First-principles data

According to r2SCAN+rVV10, La3PdN [P2/m] has an energy of formation of -0.89 eV/atom.
According to r2SCAN, SrCd2Ge2 [I4/mmm] has an energy of formation of -0.36 eV/atom.
According to r2SCAN, Ag4(SO4)Te [P213] has an energy of formation of -0.75 eV/atom.
At the HSE06 level, hexagonal Ca₂GaGe₂Rh₆Sn [P6̄m2, hexagonal] shows an energy of formation of -0.82 eV/atom.
According to r2SCAN+D3, hexagonal AgGdGe [P6̄2m, hexagonal] has an energy of formation of -0.70 eV/atom.
At the r2SCAN+U level, tetragonal Cs₂O₁₃P₄V [I4mm, tetragonal] shows an energy of formation of -2.47 eV/atom.
According to MACE-MPA-0 (machine-learned potential), trigonal C₄Si₂VW [P3m1, trigonal] has an energy of formation of 0.00 eV/atom.
At the r2SCAN level, YB2C2 [Pbam] shows an energy of formation of -0.50 eV/atom.
According to r2SCAN, tetragonal Cu₂SnTh₂ [P4/mbm, tetragonal] has an energy of formation of -0.38 eV/atom.
According to PBEsol, tetragonal Ag₄GeNi₄ [I4/mmm, tetragonal] has an energy of formation of 0.18 eV/atom.
At the AM05 level, tetragonal NiPdSi [P4/nmm, tetragonal] (remark: doubtful: it includes the strain energy of another functional's geometry) shows an energy of formation of -0.75 eV/atom.
According to r2SCAN+rVV10, K2PI5 [I4mm] has an energy of formation of -0.81 eV/atom.
According to r2SCAN+rVV10, C10H11MnO3 [P21/m] has an energy of formation of -0.27 eV/atom.
At the MACE-MPA-0+D3(BJ) (machine-learned potential) level, triclinic Br₄H₂IIn [P1, triclinic] shows an energy of formation of -0.74 eV/atom.
At the vdW-DF3-opt1 level, tetragonal GeSb₂Se₄ [I4̄m2, tetragonal] shows an energy of formation of -0.16 eV/atom.
According to r2SCAN+U, MgV2O4 [Cm] has an energy of formation of -2.66 eV/atom.
At the r2SCAN level, KZr2RhIr3PdAl2SbAs [P3m1] shows an energy of formation of -0.91 eV/atom.
At the revTPSS level, ScZr3Al2 [P-4m2] (remark: doubtful: it includes the strain energy of another functional's geometry) shows an energy of formation of -0.21 eV/atom.
According to TM, cubic AuCu₃N [Pm3̄m, cubic] has an energy of formation of 0.20 eV/atom.
At the PET-MAD-S 1.6 (machine-learned potential) level, ZrW4Mo5 [P4/mmm] shows an energy of formation of -0.01 eV/atom.
At the TM level, rhombohedral Cu₂RuSc₄Zn [R3̄m, rhombohedral] (remark: doubtful: it includes the strain energy of another functional's geometry) shows an energy of formation of -0.34 eV/atom.
At the r2SCAN level, FeNi5Rh4 [C2/m] shows an energy of formation of -0.02 eV/atom.
At the r2SCAN level, monoclinic RbCu₂(SO₄)₂(OH)·H₂O [Cm, monoclinic] shows an energy of formation of -1.34 eV/atom.
According to r2SCAN, Mg2Au3 [I4/mmm] has an energy of formation of -0.53 eV/atom.